Simulation summary

According to r2SCAN, Cu2Zn(PO4)(OH)3·2H2O (P21/c, No. 14) has an electron density of states mass of 7.7 m_e, an effective density of conduction states at 300 K of 5.3e+20 per cm³, a distance to the next conduction band of its spin of 0.00 eV, a hole density of states mass of 24 m_e, an effective density of valence states at 300 K of 2.9e+21 per cm³ and a distance to the next valence band of its spin of 0.00 eV.

According to r2SCAN+rVV10, K3PaGe2Te6 (C2/m) has an electron density of states mass of 23 m_e, an effective density of conduction states at 300 K of 2.8e+21 per cm³, a distance to the next conduction band of 0.05 eV, a hole mass of 1.1 m_e, a hole density of states mass of 3.5 m_e and an effective density of valence states at 300 K of 1.6e+20 per cm³.

At the r2SCAN+U+rVV10 level, Cl4CoTl (P-1, No. 2) shows an electron density of states mass of 13 m_e, an effective density of conduction states at 300 K of 1.2e+21 per cm³, a distance to the next conduction band of its spin of 0.00 eV, a hole mass of 5.4 m_e, a hole density of states mass of 6.2 m_e and an effective density of valence states at 300 K of 3.9e+20 per cm³.

At the r2SCAN+U level, Ba3MnTi2O9 (P-3m1) shows an electron density of states mass of 2.4 m_e, an effective density of conduction states at 300 K of 9.5e+19 per cm³, a distance to the next conduction band of its spin of 0.00 eV, a hole mass of 2.1 m_e, a hole density of states mass of 6.3 m_e and an effective density of valence states at 300 K of 3.9e+20 per cm³.